Simulation summary

Fe₂HfLa [#25] was studied in r2SCAN meta-GGA, where its unit cell volume (Z = 12) equals 969.6 Å³ and its volume per atom equals 20.20 Å³.
Within r²SCAN+rVV10, TcAg₃Cl₇ [#8] is found to have a unit cell volume of 507.3 Å³ and a number of formula units Z of 2.
MgGePAs [#24] was studied in PET-MAD-S 1.6+D3(BJ) (machine-learned potential), where its volume of the conventional unit cell equals 369.0 Å³ and its number of atoms in the cell equals 16.
Within DFT (PBEsol), InPb₂ [#139] is found to have a unit cell volume (6 atoms) of 171.8 Å³.
Sn₂CaBaO₆ [#99] was studied in vdW-DF-cx, where its unit cell volume equals 140.4 Å³ and its number of formula units Z equals 1.
Ni₃Co₄Pt [#25] was studied in SevenNet-0 (machine-learned potential), where its volume of the conventional unit cell equals 92.69 Å³ and its number of formula units Z equals 1.
Within rev-vdW-DF2, BiSbTeSe2 [R3m] is found to have a unit cell volume (hexagonal axes) of 448.4 Å³, a number of formula units Z of 3 and a volume per atom of 29.89 Å³.
Ag₂Mg₁₅Ba₂ [#166] was studied in r2SCAN meta-GGA, where its unit cell volume (hexagonal axes, 57 atoms) equals 1461 Å³.
Within r2SCAN meta-GGA, Zr6AlN [R-3] is found to have a unit cell volume (hexagonal axes, 24 atoms) of 480.2 Å³.
AgCu₄Y₅ [#123] was studied in r2SCAN meta-GGA, where its volume of the conventional unit cell (10 atoms) equals 213.8 Å³.
Within HSE06 hybrid DFT, Ag₃ScMg₂ [#123] is found to have a unit cell volume (Z = 1) of 114.6 Å³ and a volume per atom of 19.11 Å³.
SnZrHf₂O₈ [#111] was studied in PET-OMat-S (machine-learned potential), where its volume of the conventional unit cell equals 135.8 Å³, its number of formula units Z equals 1 and its volume per atom equals 11.32 Å³.
fct PtCo was studied in r2SCAN meta-GGA, where its conventional cell volume (Z = 1) equals 26.70 Å³.
Within r2SCAN meta-GGA, beta-Ba₃Ge₄ [#136] is found to have a unit cell volume of 905.2 Å³, a number of formula units Z of 4 and a volume per atom of 32.33 Å³.
Within r2SCAN meta-GGA, MgCu₂SiSe₂S₂ [#31] is found to have a volume of the conventional unit cell of 323.5 Å³ and a number of formula units Z of 2.
Within r²SCAN+rVV10, sodium tetraiodoindate (NaInI₄) [#19] is found to have a conventional cell volume of 967.0 Å³ and a number of atoms in the cell of 24.
Within r²SCAN+rVV10, Np₂MgRb₂S₆ [#12] is found to have a conventional cell volume (22 atoms) of 627.7 Å³.
Within PET-OMat-S (machine-learned potential), Sc4ZrRh [P4/mmm] is found to have a unit cell volume (6 atoms) of 131.9 Å³ and a volume per atom of 21.99 Å³.
Within PET-OMAD-S (machine-learned potential), Sr2CuO2I [R-3m] is found to have a volume of the conventional unit cell (hexagonal axes) of 417.5 Å³ and a number of formula units Z of 3.
Within r2SCAN meta-GGA, rock-salt indium(II) selenide [#225] is found to have a unit-cell volume of 201.6 Å³ and a number of formula units Z of 4.
HfTiN2 [P-6m2] was studied in MACE-MPA-0 (machine-learned potential), where its unit cell volume equals 42.46 Å³ and its number of atoms in the cell equals 4.
PbCsCl₂Br perovskite [#123] was studied in PBEsol+D3(BJ), where its conventional cell volume equals 179.8 Å³ and its number of formula units Z equals 1.
Within r2SCAN meta-GGA, RhMg₂Ge [#194] is found to have a volume of the unit cell (Z = 2) of 138.5 Å³ and a volume per atom of 17.31 Å³.
Cd4HgZnTe6 [P3m1] was studied in Stillinger-Weber (force field), where its cell volume V equals 394.6 Å³, its number of formula units Z equals 1 and its volume per atom equals 32.88 Å³.